Computed values

Within DFT (r2SCAN), NiRu3Al4 (Im-3m) is found to have a bulk modulus K of 211 GPa.

Within r²SCAN+rVV10, BaAl2S4 (Cccm) is found to have a bulk modulus K of 39 GPa.

Sr3Zn2 (P4/mbm) was studied in DFT (r2SCAN), where its bulk modulus K equals 22 GPa.

Co4Ni3Pt (P4/mmm) was studied in DFT (r2SCAN), where its bulk modulus K equals 222 GPa.

Sc4SbS2 (Cmcm) was studied in DFT (r2SCAN), where its bulk modulus K equals 91 GPa.

Ta4NiAl (I422) was studied in DFT (r2SCAN), where its bulk modulus K equals 206 GPa.

Within DFT (r2SCAN), La15MgIn4 (P4/mmm) is found to have a bulk modulus K of 35 GPa.

Within Hartree-Fock+SOC, AgLiHgSiTe4 (I-4) is found to have a bulk modulus K of 29 GPa.

ZrAgZnSn (Pmmm) was studied in DFT (r2SCAN), where its bulk modulus K equals 104 GPa.

Mg2ZnO3 (Immm) was studied in DFT (r2SCAN), where its bulk modulus K equals 175 GPa.

Within DFT (r2SCAN), Pb4TiO6 (Cc) is found to have a bulk modulus K of 32 GPa.

RhCuAg7 (Imm2) was studied in DFT (PBEsol), where its bulk modulus K equals 135 GPa.